Computed values

cubic Ba3 Co4 Ge4 (space group I4̄3m) by DFT (r2SCAN) -> shortest Co–Ge distance 2.47 Å, shortest Ba–Ge distance 3.18 Å
In2ZrI4Cl2 (space group C2/m) by r2SCAN+rVV10 -> shortest Zr–Cl distance 2.42 Å, shortest Zr–I distance 2.88 Å, shortest In–I distance 3.43 Å
rhombohedral Bi1 Ni2 O6 Y1 (space group R3) by r2SCAN+U -> shortest Ni–O distance 2.03 Å, shortest Bi–O distance 2.11 Å, shortest Y–O distance 2.20 Å
rhombohedral Cu2 Ga4 Pd1 Y1 (space group R3̄m) by DFT (r2SCAN) -> shortest Cu–Ga distance 2.49 Å, shortest Pd–Ga distance 2.64 Å, shortest Y–Ga distance 2.98 Å
triclinic C₂H₁₂N₂O₇P₂ (space group P1̄) by r2SCAN+rVV10 -> shortest H–O distance 1.01 Å, shortest H–N distance 1.03 Å, shortest C–H distance 1.09 Å, shortest P–O distance 1.50 Å
monoclinic ordered Na₂Cd₀.₅Zn₀.₅Si₂O₆ (space group C2) by DFT (r2SCAN) -> shortest Si–O distance 1.60 Å, shortest Zn–O distance 1.94 Å, shortest Cd–O distance 2.16 Å, shortest Na–O distance 2.26 Å
monoclinic Ca1 F8 In2 (space group C2/m) by DFT (r2SCAN) -> shortest In–F distance 2.17 Å, shortest Ca–F distance 2.37 Å
FePt9Al2 (space group P4/mmm) by DFT (r2SCAN) -> shortest Fe–Pt distance 2.75 Å, shortest Pt–Al distance 2.75 Å, shortest Pt–Pt bond length 2.75 Å
tetragonal In3 Pd12 Sb1 (space group P4/mmm) by DFT (r2SCAN) -> shortest Pd–In distance 2.81 Å, shortest Pd–Pd bond length 2.82 Å, shortest Pd–Sb distance 2.82 Å
monoclinic In5 K1 Se8 (space group C2/m) by r2SCAN+rVV10 -> shortest In–Se distance 2.54 Å, shortest K–Se distance 3.33 Å
monoclinic Bi2 K2 Pa1 S6 (space group C2/m) by r2SCAN+rVV10 -> shortest Pa–S distance 2.73 Å, shortest Bi–S distance 2.81 Å, shortest K–S distance 3.19 Å
rhombohedral B3 Ba3 In1 O9 (space group R3̄) by DFT (r2SCAN) -> shortest B–O distance 1.37 Å, shortest In–O distance 2.16 Å, shortest Ba–O distance 2.68 Å
HfVGa (space group P4/nmm) by DFT (r2SCAN) -> shortest V–Ga distance 2.63 Å, shortest V–V bond length 2.63 Å, shortest Hf–Ga distance 2.74 Å
C20H20N2NiO10 (space group P-1) by r2SCAN+rVV10 -> shortest H–O distance 0.98 Å, shortest N–H distance 1.02 Å, shortest H–C distance 1.08 Å, shortest C–O distance 1.26 Å, shortest C–C bond length 1.36 Å, shortest N–C distance 1.36 Å
CaNi2Al4 (space group Pnma) by DFT (r2SCAN) -> shortest Ni–Al distance 2.41 Å, shortest Ca–Al distance 2.95 Å
orthorhombic In3 Mg3 Zr2 (space group Pmmm) by DFT (r2SCAN) -> shortest Zr–In distance 3.07 Å, shortest Mg–Mg bond length 3.08 Å, shortest Mg–In distance 3.09 Å
AgAsOS (space group P21) by DFT (r2SCAN) -> shortest As–O distance 1.79 Å, shortest As–S distance 2.26 Å, shortest Ag–S distance 2.46 Å
triclinic Ag2 Ce1 Cl8 Cu1 (space group P1̄) by r2SCAN+U+rVV10 -> shortest Cu–Cl distance 2.30 Å, shortest Ag–Cl distance 2.60 Å, shortest Ce–Cl distance 2.60 Å
Y2SiB3 (space group Fmmm) by DFT (r2SCAN) -> shortest B–B bond length 1.82 Å, shortest Si–B distance 2.12 Å, shortest Y–B distance 2.70 Å, shortest Y–Si distance 2.83 Å
Y4Rh7P6 (space group Im-3m) by DFT (r2SCAN) -> shortest Rh–P distance 2.49 Å, shortest Y–Rh distance 2.89 Å
tetragonal Ag1 Cu2 Sn1 Te4 (space group I4̄2m) by r2SCAN+rVV10 -> shortest Cu–Te distance 2.55 Å, shortest Ag–Te distance 2.73 Å, shortest Sn–Te distance 2.79 Å
cubic Al1 As1 V6 (space group Pm3̄) by DFT (r2SCAN) -> shortest V–V bond length 2.35 Å, shortest V–As distance 2.65 Å, shortest V–Al distance 2.66 Å
triclinic B1 F4 H3 O1 (space group P1̄) by r2SCAN+rVV10 -> shortest H–O distance 0.99 Å, shortest B–F distance 1.37 Å
monoclinic Co2 La8 Mg3 (space group C2/m) by DFT (r2SCAN) -> shortest La–Co distance 2.33 Å, shortest Mg–Mg bond length 3.14 Å